r²SCAN predicts that tetragonal SrPtIn3 intermetallic (I4mm, No. 107) has an ε2^inter(3 eV) of 10 and an ε2^inter(5 eV) of 4.8.

r²SCAN gives monoclinic PdPtAu intermetallic (C2/m, No. 12) an ε2^inter(3 eV) of 10 and an ε2^inter(5 eV) of 4.9.